Simulation summary

| compound | symmetry | functional | remark | net magnetic moment [μB per formula unit] |
|---|---|---|---|---|
| Li2MnSiO4 | Cm | r²SCAN+U | - | 0.00 |
| Ti4Mn3Pd | P4/mmm | OFR2 | another spin order may be lower | 0.67 |
| NiGa2Se4 | I-42m | DFT-r2SCAN | - | 0.00 |
| UAsSe | P4/nmm | rVV10 | - | 2.49 |
| TiWS4 | P-3m1 | r²SCAN+rVV10 | - | 0.00 |
| LaTiSbO6 | P312 | DFT-HSE06 | - | 0.00 |
| CsKSc2O4 | Pm | DFT-r2SCAN | - | 0.00 |
| Pt4CoAl5 | P4/mmm | DFT-HSE06 | another spin order may be lower | 1.23 |
| RbNiPbF7 | Cmcm | DFT-r2SCAN | - | 0.00 |
| NaZnGe | P63/mmc | DFT-PBE | - | 0.00 |
| Fe3Ge | Pm-3m | EV93 | - | 6.48 |
| SrGa3Ge | I4mm | DFT-r2SCAN | - | 0.00 |
| sodium lanthanum oxide (NaLaO2) | I41/amd | DFT-r2SCAN | - | 0.00 |
| NaLiO | Pnma | DFT-r2SCAN | - | 0.00 |
| zircon dysprosium orthovanadate | - | DFT-r2SCAN | 4f moments left out | 0.00 |
| HfZrVTe6 | P3m1 | optB88-vdW | another spin order may be lower | 1.24 |
| Ag2MnSiO4 | Pmn21 | PBE+U | other calculations of this phase find no net moment | 5.00 |
| LaCo2Al | R-3m | DFT-r2SCAN | - | 0.00 |
| Ba6Tc3O14 | P3 | DFT-r2SCAN | - | 5.00 |
| RbAuSnSe3 | P4cc | r²SCAN+rVV10 | - | 0.00 |
| ErHf2Sn | Cmcm | DFT-r2SCAN | 4f moments left out | 0.00 |
| caesium hexafluorouranate(V) (CsUF6) | R-3 | PBEsol+SOC | - | 0.77 |
| RbCoS2 | I-4m2 | DFT-r2SCAN | - | 0.00 |
| ScCrVO7 | P1 | r²SCAN+U | - | 0.00 |
| Heusler Pd2MnSb | Fm-3m | DFT-r2SCAN | - | 4.46 |
| wolframite-type manganese(II) molybdate | - | DFT-r2SCAN | - | 0.00 |
| NbCo2Ir | Fm-3m | AM05+SOC | another spin order may be lower | 1.95 |
| BeSiF6 | Imm2 | DFT-r2SCAN | - | 0.00 |
| CoNi5Cu10 | Cmmm | vdW-DF | another spin order may be lower | 2.49 |
| Ti3Mn3InP | Amm2 | DFT-PBEsol | another spin order may be lower | 0.93 |
| Mn7Ge | Fm-3m | DFT-r2SCAN | another spin order may be lower | 26.64 |
| Rb2Au3Tl | Pmma | DFT-r2SCAN | - | 0.00 |